Computed values

At the SOGGA11 level, Sn2GeSe3 (space group P3m1) (remark: doubtful) shows a unit-cell volume of 144.0 Å³, a number of atoms in the cell of 6 and a volume per atom of 23.99 Å³. At the r2SCAN-L level, MgHfIrZn intermetallic (space group F-43m) shows a unit-cell volume of 265.2 Å³ and a number of formula units Z of 4. At the PET-OMat-S (machine-learned potential) level, c-silicon shows a unit-cell volume of 163.4 Å³, a number of atoms in the cell of 8 and a volume per atom of 20.42 Å³. According to DFT (PBE), AlGaAs2 (aluminum gallium arsenide) (space group P4/mmm) has a unit-cell volume of 76.57 Å³ and a number of atoms in the cell of 4.